Within HSEsol, VWZr₂ (space group #166) is found to have a unit cell volume (hexagonal axes, 12 atoms) of 220.6 Å³.

Within PBE, NbO₈TiW₂ (space group #47) is found to have a unit cell volume of 136.1 Å³ and a number of formula units Z of 1.